TiGeO4 (space group I-4m2)
functional: r²SCAN
stiffness matrix element C11: 367 GPa
stiffness matrix element C12: 121 GPa
stiffness matrix element C13: 152 GPa
stiffness matrix element C33: 264 GPa
stiffness matrix element C44: 65.7 GPa
stiffness matrix element C66: 71.7 GPa

V3O5F (space group Pmn21)
functional: r2SCAN+U
phonon free energy at 50 K: 70 meV/atom
phonon free energy at 100 K: 69 meV/atom
phonon free energy at 200 K: 63 meV/atom
phonon free energy at 298 K: 50 meV/atom
phonon free energy at 600 K: -26 meV/atom
phonon free energy at 1000 K: -181 meV/atom